{"formula": "Ni₂Rh", "sg": "C2/c", "xc": "DFT-r2SCAN", "calculated band gap [eV]": 0.00}
{"formula": "C₄H₆ClNO₆S₂", "sg": "P2₁2₁2₁", "xc": "r2SCAN+rVV10", "E above hull [meV/atom]": 318, "atomisation energy per atom [eV/atom]": 4.28, "mass density [g cm⁻³]": 1.91}
{"formula": "AlB2-type chromium diboride", "xc": "DFT-r2SCAN", "remark": "in its own antiferromagnetic order", "net spin moment [μB/atom]": 0.00}
{"formula": "Sr₂ZnTeS₅", "sg": "Cmc2₁", "xc": "DFT-r2SCAN", "remark": "signs depend on the cell's orientation", "second-order nonlinear coefficient d31 [pm/V]": -60.3, "second-order nonlinear coefficient d33 [pm/V]": -31.8, "second-order nonlinear coefficient d32 [pm/V]": -2.05}
{"formula": "Tl3Cu3Ta2S8", "sg": "C2", "case": "S vacancy, site 4c at 0.17 1.0 0.93", "xc": "DD-RSH-CAM", "remark": "further charges may be stable", "(2+/+) double donor level above the valence band [eV]": 0.83, "(2+/+) double donor level below the conduction band [eV]": 2.27, "(+/0) donor level above the valence band [eV]": 1.53, "(+/0) donor level below the conduction band [eV]": 1.57, "(0/-) acceptor level above the valence band [eV]": 2.81, "(0/-) acceptor level below the conduction band [eV]": 0.29}
{"formula": "SrNi₂Si₂N", "sg": "I4/mmm", "xc": "DFT-r2SCAN", "imaginary part of the dielectric constant due to interband transitions at 0.5 eV": 35, "imaginary part of the dielectric constant due to interband transitions at 0.75 eV": 34, "imaginary part of the dielectric constant due to interband transitions at 1 eV": 38, "imaginary part of the dielectric constant due to interband transitions at 1.25 eV": 16, "imaginary part of the dielectric constant due to interband transitions at 1.5 eV": 8.3, "imaginary part of the dielectric constant due to interband transitions at 2 eV": 6.2}
{"formula": "novgorodovaite (Ca₂(C₂O₄)Cl₂·2H₂O)", "case": "conduction electrons", "xc": "HSE06 + spin-orbit coupling", "Seebeck coefficient (1e+18 cm⁻³ doping, 900 K) [μV K⁻¹]": -770, "Seebeck coefficient (1e+19 cm⁻³ doping, 900 K) [μV K⁻¹]": -571, "Seebeck coefficient (1e+20 cm⁻³ doping, 900 K) [μV K⁻¹]": -373, "Seebeck coefficient (1e+21 cm⁻³ doping, 900 K) [μV K⁻¹]": -172}
{"formula": "Ta₂Fe₃Ge", "sg": "P6₃/mmc", "xc": "DFT-r2SCAN", "V/N [Å^3/atom]": 13.6}